First-principles data

r2SCAN run on NaSrVO4 [P21/c] finished: unit cell volume = 399.6 Å³, number of formula units Z = 4, volume per atom = 14.27 Å³
r2SCAN run on Sc3Au2Zn [P4/mmm] finished: cell volume V (6 atoms) = 114.4 Å³, volume per atom = 19.06 Å³
PBEsol run on LaSbO4 [I41/a] finished: volume of the conventional unit cell = 339.0 Å³, number of atoms in the cell = 24, volume per atom = 14.13 Å³
r2SCAN+rVV10 run on Cs2PdCl2F2 [Cmmm] finished: cell volume V (Z = 2) = 379.8 Å³
PBEsol run on In6N2P2SbAs [P1] finished: cell volume (12 atoms) = 278.1 Å³
r2SCAN+U run on Sr4LaMn5O13 [P2/m] finished: conventional cell volume = 287.0 Å³, number of atoms in the cell = 23, volume per atom = 12.48 Å³
PET-OMat-S (machine-learned potential) run on MoN [P63/mmc] finished: unit cell volume = 80.72 Å³, number of formula units Z = 4, volume per atom = 10.09 Å³
r2SCAN run on BaZn7O8 [P3m1] finished: unit cell volume (16 atoms) = 210.1 Å³